DFT results

Calculations on Al2GaPd2NiHf3 (space group No. 38) with DFT (r2SCAN) yield an elastic stiffness C11 of 206 GPa, an elastic stiffness C12 of 128 GPa, an elastic stiffness C13 of 127 GPa, an elastic stiffness C22 of 254 GPa, an elastic stiffness C23 of 94.5 GPa and an elastic stiffness C33 of 255 GPa.
Calculations on body-centered cubic lead with DFT (r2SCAN) (remark: elastically unstable) yield an elastic stiffness C11 of 27.6 GPa, an elastic stiffness C12 of 52.3 GPa and an elastic stiffness C44 of 17.0 GPa.
Calculations on Sc7Y (space group No. 71) with DFT (r2SCAN) yield an elastic stiffness C11 of 102 GPa, an elastic stiffness C12 of 28.9 GPa, an elastic stiffness C13 of 20.2 GPa, an elastic stiffness C22 of 97.0 GPa, an elastic stiffness C23 of 33.3 GPa and an elastic stiffness C33 of 105 GPa.
Calculations on ZnBaB2O5 (space group No. 5) with DFT (r2SCAN) yield an elastic stiffness C44 of 13.6 GPa, an elastic stiffness C55 of 28.7 GPa, an elastic stiffness C66 of 33.1 GPa, an elastic stiffness C15 of -23.4 GPa, an elastic stiffness C25 of 1.5 GPa and an elastic stiffness C35 of 1.0 GPa.